DFT results

melt-quenched amorphous Si₀.₆₅Ge₀.₃₅O₂ | r²SCAN (remark: a learned potential made the glass) | static dielectric constant ε0: 4.363
PtCdMgO₄ (No. 74) | r²SCAN | Pt–O nearest-neighbor distance: 2.03 Å | Mg–O nearest-neighbor distance: 2.05 Å | Cd–O nearest-neighbor distance: 2.12 Å